Calculated properties

Co₂V₃W(PO₄)₆ (space group P1, triclinic) / r2SCAN+U shifted to the HSE06 gap / computed onset above band gap: 0.01 eV / onset of direct absorption at 10 per μm: 4.42 eV / direct absorption at 589 nm: 0.00 per μm / efficiency of an ideal solar cell 0.5 μm thick by direct absorption: 12.5 %
K2FeP2O7 (space group P-421m) / r2SCAN+U / highest mode slope: 5.0 cm-1/GPa / highest mode Gruneisen parameter: 0.20 / least Gruneisen parameter of modes from 50 cm-1: -0.4 / bulk modulus: 48 GPa
ZrHf₂S₂Se₄ (space group P-3m1, trigonal) / optB88-vdW / elastic constant C33: 38.75 GPa / elastic constant C44: 10.62 GPa / Poisson's ratio (Hill average): 0.231
Ba₆SnNb₄O₁₈ (barium tin niobium oxide) (space group R-3m, rhombohedral), N incorporated on the O sublattice (NO), Wyckoff position 18h (0.16, 0.84, 0.69) / r2SCAN with HSE06 band edges / zero phonon line (electron capture at charge 0): 3.09 eV / relaxation energy (electron capture at charge 0): 1.27 eV / mean phonon energy (electron capture at charge 0): 54 meV / lower bound on the Huang Rhys factor (electron capture at charge 0): 23.7 / emission peak if radiative (electron capture at charge 0): 1.82 eV
AgCu₃Al₁₂ intermetallic (space group Fmmm, orthorhombic) / HISS / density of states within about 0.4 eV of the Fermi level: 0.236 states/eV per atom
Sn₄(C₂O₄)(PO₄)₂ (space group P2₁/c, monoclinic) / DFT-r2SCAN / energy of formation: -1.73 eV per atom
SrPdP (space group P63/mmc) / DFT-r2SCAN / superconducting temperature at other mu star (0.10): 1.3 K / superconducting temperature at other mu star (0.16): 0.34 K
A15 V₃Sn, Mo incorporated on the vanadium sublattice (Mo_V), Mo doping level: 8.33% / HISS / density of states within about 0.4 eV of the Fermi level: 0.606 states/eV per atom
ordered Mg₀.₅Zn₀.₅Se (space group R3m, rhombohedral), Li incorporated on the Zn sublattice (LiZn), at the chemical potential limit most favorable to the defect / r2SCAN+rVV10 with HSE06 band edges (remark: further charges may be stable) / formation energy with Fermi level in mid gap: 0.19 eV
ZnTa₂N₄ (zinc tantalum nitride) (space group Fd-3m, cubic), p-type transport / HSE06+SOC / Seebeck coefficient at 600 K (doping 1e+18 per cm³): 614 μV/K / Seebeck coefficient at 600 K (doping 1e+19 per cm³): 418 μV/K / Seebeck coefficient at 600 K (doping 1e+20 per cm³): 242 μV/K / Seebeck coefficient at 600 K (doping 1e+21 per cm³): 128 μV/K
Rb2VI4Cl2 (space group C2/m) / a test of r2SCAN+U+rVV10's magnetic order (no splitting calculated) (remark: not an altermagnet) / mean altermagnetic splitting in HSE06: 0.000 eV
CsScTe₂ (cesium scandium telluride) (space group R-3m, rhombohedral) / DFT (LDA) / hole mass (harmonic mean over directions): 0.256 m_e